Ti12Al3Sb [No. 47] by r²SCAN → magnetic moment 0.84 μB/atom
Tl2MnSnI6 [R3] by r2SCAN+U+rVV10 → magnetic moment 0.00 μB/atom
Zr3VS8 [R-3m], sheet, 1 layer by HSEsol → magnetic moment 0.08 μB/atom
montroydite (mercuric oxide) by rev-vdW-DF2 → magnetic moment 0.00 μB/atom